Calculations on intermetallic VZn3Ga3 (space group R-3m, rhombohedral) with hybrid DFT (HSE06) yield a near-Fermi-level density of states (DOS, window half-width ≈ 0.2 eV) of 0.223 states/eV per atom.